First-principles data

formula	symmetry	system	method	remark	E_form (E_F at midgap) [eV]
monoclinic SrAl4O7	C2/c	Sr-site La (La_Sr), at the defect's most favorable μ limit	r2SCAN with HSE06 band edges	further charges may be stable	-1.11